MoSeTe in P6$_{3}$mc by rev-vdW-DF2 => average electron effective mass 0.60 m₀
ordered Sc$_{0.5}$Ga$_{0.25}$Al$_{0.25}$N in R3m by PBEsol => average electron effective mass 0.37 m₀
ReNbS$_{2}$Se$_{2}$ in Cm by LDA (remark: doubtful) => average electron effective mass 0.58 m₀
Cd2SeBr2 in I-4m2 by r2SCAN => average electron effective mass 0.24 m₀
ordered Ge$_{2}$Sn$_{0.5}$Si$_{0.5}$N$_{4}$ in R3m by r2SCAN => average electron effective mass 0.25 m₀
ScSI in Pmmn by r²SCAN+D4 => average electron effective mass 1.96 m₀
AlGa$_{2}$N$_{3}$ in P3m1 by TPSS => average electron effective mass 0.19 m₀
MgGeO$_{3}$ in R$\bar{3}$c by PBE => average electron effective mass 0.31 m₀
AlGa$_{2}$P$_{2}$As in I$\bar{4}$m2 by PBEsol => average electron effective mass 0.14 m₀
tetragonal PtS by PBEsol => average electron effective mass 1.11 m₀
MgSe in Cmc2$_{1}$ by PBEsol => average electron effective mass 0.19 m₀
AlBPSb in P3m1 by RPBE => average electron effective mass 0.27 m₀